DFT results

CdS (P63mc), P atom occupying a S lattice site (P_S), 2b position, fractional coordinates 1/3, 2/3, 0.96 by r2SCAN+rVV10 with HSE06 band edges → unpaired electrons (charge +2) 1, unpaired electrons (charge +1) 0.00, unpaired electrons (charge 0) 1, unpaired electrons (charge -1) 0.00
AlGeO3 (P-31m), interstitial H by r2SCAN with HSE06 band edges → unpaired electrons (charge +1) 0.00, unpaired electrons (charge 0) 1, unpaired electrons (charge -1) 0.00
BaMo4O8(PO4)2 (I-42m), Mo vacancy by r2SCAN with HSE06 band edges → unpaired electrons (charge -3) 1, unpaired electrons (charge -4) 0.00
Mg2GeS4 (Pnma), S-site vacancy (V_S), on the 8d position, fractional coordinates 0.17, 0.52, 0.25 by r2SCAN with HSE06 band edges (remark: further charges may be stable) → unpaired electrons (charge +2) 0.00, unpaired electrons (charge +1) 1, unpaired electrons (charge 0) 0.00
Cd3ZnTe4 (I-42m), antisite Te on the Zn sublattice (Te_Zn) by r2SCAN+rVV10 with HSE06 band edges (remark: further charges may be stable) → unpaired electrons (charge +2) 0.00, unpaired electrons (charge +1) 1, unpaired electrons (charge 0) 0.00, unpaired electrons (charge -2) 0.00
LaV3O9 (P21/m), Zr atom occupying a La lattice site (Zr_La) by r2SCAN with HSE06 band edges → unpaired electrons (charge +1) 0.00, unpaired electrons (charge 0) 1
BaAl4O7 (Pmn21), native Ba interstitial (Ba_i) by r2SCAN with HSE06 band edges (remark: further charges may be stable) → unpaired electrons (charge +2) 0.00, unpaired electrons (charge +1) 1
ScVO2(SeO3)2 (P21/c), O-site vacancy (v_O), Wyckoff position 4e at (0.5, 0.57, 0.97) by r2SCAN with HSE06 band edges → unpaired electrons (charge +2) 0.00, unpaired electrons (charge +1) 1, unpaired electrons (charge 0) 0.00, unpaired electrons (charge -1) 1